Calculated properties

K in Im-3m by PBEsol (remark: doubtful) → volume of the unit cell 141.4 Å³, number of atoms in the cell 2
orthorhombic Sn₂Zr in Fddd, No. 70 by PBE → volume of the unit cell 551.4 Å³, number of atoms in the cell 24
orthorhombic ordered AlP₀.₆As₀.₄ in Imm2, No. 44 by r2SCAN → volume of the unit cell 427.9 Å³, number of atoms in the cell 20
α-PbO₂ in Pbcn, No. 60 by r2SCANh → volume of the unit cell 161.8 Å³, number of atoms in the cell 12
BeHg3S4 in P-43m by r2SCAN → volume of the unit cell 180.8 Å³, number of atoms in the cell 8
orthorhombic Ti₂SrBaO₆ in Amm2, No. 38 by PBE → volume of the unit cell 258.2 Å³, number of atoms in the cell 20
cubic BiTaNa₂O₆ in Fm-3m, No. 225 by r2SCAN → volume of the unit cell (Z = 4) 523.2 Å³
C14 Ni₃Nb₂Si by PBEsol → volume of the unit cell (Z = 2) 152.2 Å³
tetragonal VNb₂Si₂ in P4/mbm, No. 127 by PBEsol → volume of the unit cell (Z = 2) 147.4 Å³
rock-salt NaF in Fm-3m by LAK → volume of the unit cell (8 atoms) 93.44 Å³
triclinic FeTeCl₇ in P1, No. 1 by rev-vdW-DF2 → volume of the unit cell (Z = 2) 499.0 Å³
tetragonal V₄TiHfH₈ in I-4, No. 82 by PET-MAD-S 1.6 (machine-learned potential) → volume of the unit cell 214.9 Å³, number of atoms in the cell 28
orthorhombic LiCs₂AsO₄ in Cmc2₁, No. 36 by PBE → volume of the unit cell 632.3 Å³, number of formula units Z 4
monoclinic Au₃Cu₃Pd₂ in P2/m, No. 10 by r2SCAN → volume of the unit cell (Z = 1) 118.8 Å³, volume per atom 14.85 Å³
orthorhombic TiTaN₂ in Amm2, No. 38 by MACE-MPA-0 (machine-learned potential) → volume of the unit cell 248.2 Å³, number of formula units Z 6
MgMn5As4 in P-4m2 by r2SCAN → volume of the unit cell 212.1 Å³, number of atoms in the cell 10
monoclinic AlGaInAs₃ in Cc, No. 9 by HSE06 → volume of the unit cell 591.0 Å³, number of formula units Z 4
tetragonal AgMg₂SrSi in I4mm, No. 107 by r2SCAN → volume of the unit cell (Z = 2) 235.3 Å³, volume per atom 23.53 Å³
monoclinic ZnMgSiGeO₆ in Cm, No. 8 by PBEsol → volume of the unit cell 175.6 Å³, number of formula units Z 2
tetragonal In₂Ir in I4/mcm, No. 140 by r2SCAN → volume of the unit cell (12 atoms) 241.8 Å³
D8₈ Mn₅Si₃ by r2SCAN → volume of the unit cell (Z = 2) 202.4 Å³
hexagonal Al₅AgY₃ in P-62m, No. 189 by rSCAN → volume of the unit cell (Z = 1) 188.5 Å³
tetragonal Al₂MgSe₄ in I-42m, No. 121 by r2SCAN → volume of the unit cell (Z = 2) 353.2 Å³, volume per atom 25.23 Å³
NaLiN2O6 in R-3 by MACE-MPA-0+D3(BJ) (machine-learned potential) → volume of the unit cell (hexagonal axes) 335.9 Å³, number of formula units Z 3